crystal  symmetry  method  remark  result
lutetium tantalum oxide LuTaO₄  I4₁/amd, no. 141  SCAN  -  unit-cell volume 334.7 Å³; number of formula units Z 4; volume per atom 13.95 Å³
Ca-Al-Ga compound CaAl₂Ga₂  P3̄m1, no. 164  optB88-vdW  -  unit-cell volume 112.7 Å³; number of atoms in the cell 5
sodium silver copper iodide Na₂AgCuI₄  P4̄2m, no. 111  DFT-PBE  -  unit cell volume 305.3 Å³; number of formula units Z 1
beryllium vanadium fluoride Be₂VF₆  P1̄, no. 2  r2SCAN+U  -  cell volume (18 atoms) 211.3 Å³
Sc₂CO  R3̄m, no. 166  r2SCAN+rVV10  -  unit cell volume (hexagonal axes) 142.6 Å³; number of atoms in the cell 12; volume per atom 11.88 Å³
ScNbO4  C2/c  SevenNet-0 (machine-learned potential)  -  cell volume V (24 atoms) 274.7 Å³
KAu(IO₃)₄  C2, no. 5  DFT (r2SCAN)  -  unit-cell volume 585.7 Å³; number of atoms in the cell 36
calcium titanium zirconium oxide Ca₂TiZrO₆  P4/mcc, no. 124  SevenNet-l3i5 (machine-learned potential)  -  cell volume V 251.7 Å³; number of formula units Z 2
tungsten tin telluride WSnTe₄  Imma, no. 74  DFT-PBEsol  -  unit-cell volume 744.4 Å³; number of atoms in the cell 24
scandium iron aluminum silicide Sc₂FeAlSi  C2/m, no. 12  DFT (r2SCAN)  -  unit cell volume (20 atoms) 351.2 Å³
FrZnI3  P63/mmc  DFT (r2SCAN)  -  volume of the unit cell (10 atoms) 413.4 Å³
Tl₃IBr₂  Immm, no. 71  DFT-PBEsol  -  unit cell volume (12 atoms) 445.7 Å³; volume per atom 37.15 Å³
Pb₆S₃SeTe₂  P2/m, no. 10  PET-OMat-S (machine-learned potential)  -  unit cell volume (Z = 1) 364.1 Å³; volume per atom 30.34 Å³
cesium copper phosphide CsCu₂P  I4₁/amd, no. 141  DFT (r2SCAN)  -  unit-cell volume 480.0 Å³; number of atoms in the cell 16
ZrTaW2Ge2  P4mm  DFT-PBEsol  -  cell volume (6 atoms) 100.2 Å³
Zr-Cd compound Zr₂Cd  I4/mmm, no. 139  DFT-PBE  -  volume of the conventional unit cell 134.5 Å³; number of formula units Z 2
ordered InP₀.₅Sb₀.₅  P3m1, no. 156  DFT-PBEsol  -  unit cell volume 119.3 Å³; number of atoms in the cell 4
titanium niobium hydride Ti₃NbH₈  Pm3̄m, no. 221  PET-OMAD-S (machine-learned potential)  -  unit cell volume (Z = 1) 85.94 Å³; volume per atom 7.162 Å³
Sr3Ga2O6  I4/mmm  DFT (r2SCAN)  -  cell volume V (22 atoms) 299.1 Å³
Co5Ga3  Cmmm  MACE-MPA-0 (machine-learned potential)  -  unit cell volume 188.4 Å³; number of atoms in the cell 16
Na₄SbH  Cmc2₁, no. 36  DFT (r2SCAN)  -  volume of the conventional unit cell (Z = 4) 553.0 Å³
Al₄AsSb₃  Amm2, no. 38  DFT (r2SCAN)  -  volume of the conventional unit cell 444.9 Å³; number of formula units Z 2
niobium tungsten telluride NbWTe₄  Cm, no. 8  PBE+D3(BJ)  -  unit-cell volume 296.6 Å³; number of atoms in the cell 12
Sr-Zn compound Sr₃Zn  P4/mmm, no. 123  PET-MAD-S 1.6 (machine-learned potential)  -  volume of the unit cell 167.1 Å³; number of atoms in the cell 4
MnTiCu  P4/nmm  DFT (r2SCAN)  -  unit-cell volume 78.19 Å³; number of formula units Z 2
Pd-Pt-Au compound PdPt₂Au  Pmmn, no. 59  DFT (r2SCAN)  -  conventional cell volume 125.5 Å³; number of formula units Z 2
wurtzite GaAs  P63mc  RPBE+D3  -  unit cell volume (Z = 2) 94.55 Å³; volume per atom 23.64 Å³
NiAgPd2Sn2  P3m1  DFT (r2SCAN)  -  volume of the unit cell (Z = 1) 99.71 Å³
aluminum titanium oxide Al₃TiO₆  P1, no. 1  r2SCAN+U  -  conventional cell volume (Z = 1) 90.90 Å³
Ti-Rh-Cu compound Ti₂RhCu₃  Fddd, no. 70  DFT (r2SCAN)  -  unit cell volume (48 atoms) 646.1 Å³; volume per atom 13.46 Å³
Co-Ag compound CoAg₅  Cmmm, no. 65  r2SCAN+rVV10  not the ground state  cell volume V 194.4 Å³; number of formula units Z 2
Ti4PtNi3Si4  Pm  CHGNet 0.3.0 (machine-learned potential)  -  unit cell volume (12 atoms) 164.5 Å³